Calculated properties

At the HSE06+D3 level, I2Br in C2 (remark: doubtful: it relaxed to a cell whose proportions differ from the given one's by over 8%) shows a calculated band gap of 2.3 eV.